- NaRuO$_{3}$ (No. 62), start: r²SCAN: G₀W₀@r2SCAN CBM exchange splitting ΔE$_{ex}$ (G₀W₀/r²SCAN) 0.00 eV, valence band edge spin splitting (G0W0 on r2SCAN) 0.00 eV